First-principles data

r²SCAN predicts that Na$_{3}$NbO$_{4}$ [I-42m, No. 121] has a magnetic moment of 0.00 μB/formula unit. r²SCAN predicts that ZrMnFeIr$_{5}$ [I4mm, No. 107] has a magnetic moment of 0.25 μB/formula unit. M06-SX predicts that CsVCl$_{3}$ [P6$_{3}$/mmc, No. 194] (remark: doubtful: the run may have ended in a false, metastable or unconverged electronic or spin state; other calculations of this phase find no net moment) has a magnetic moment of 2.5 μB/formula unit. HSE06 predicts that FeGa [Cmcm] (remark: not the ground state) has a magnetic moment of 2.67 μB/formula unit.